thallium magnesium bromide Tl₂MgBr₄ in #139; r²SCAN+rVV10; density 5.64 g/cm3; energy above the convex hull of competing phases 50 meV per atom; cohesive energy Ec 3.02 eV atom⁻¹
Ti-Ga compound Ti₂Ga in #194, (101̄0) surface plane, d_slab = 7.7 Å; PBEsol; γ_surf 2.35 J m-2
BGaH₆ in #63; r²SCAN+D4; density 1.54 g/cm3
Tl2ZrS3 in P21/m; HSE06; calculated electronic band gap 1.56 eV
RbBiF4 in P4/mmm; r2SCAN; density 5.86 g/cm3; cohesive energy Ec 3.84 eV atom⁻¹ [measured: RbBiF4 (Fm-3m): density = 6.3 g/cm³]
ordered Hf₀.₅Ti₀.₅C in #166; PET-OMAD, quasi-harmonic to first order (on a structure that the potential relaxed and DFT didn't); average linear thermal expansion coefficient at 300 K (machine-learning potential) 6.6 ppm/°C; mean αL (ML potential, 300–1000 K) 8.0 ppm/°C; MLIP-predicted mode-averaged Gruneisen parameter at T = 300 K 1.68; linear thermal expansion coefficient along the a axis at 300 K from a machine-learning potential 5.3 ppm/°C; linear thermal expansivity parallel to b at T = 300 K (machine-learned force field) 5.3 ppm/°C; linear thermal expansion coefficient αc at 300 K calculated with a machine learning interatomic potential 9.0 ppm/°C
sodium lithium sulfide NaLiS in #216; PBE0@PBE; calculated electronic band gap 4.85 eV
NaZn3 in Pm-3m; PET-OMAD-S (machine-learned potential); Voigt–Reuss–Hill shear modulus 23.03 GPa; isotropic Young's modulus in the Voigt–Reuss–Hill (VRH) scheme 55.98 GPa; C11 51.92 GPa; C12 23.25 GPa; C44 31.64 GPa; ν (Hill average) 0.215